DFT results

| Compound | Space group | Method | Melting temperature T_m calculated with a foundation potential [K] | Heat of fusion by a universal potential [kJ/mol] | ΔV/V on melting (uMLIP) [%] |
|---|---|---|---|---|---|
| B5CSc3 | P-62m, hexagonal | PET-MAD, by thermodynamic integration | 2542 | 483.3 | 22.7 |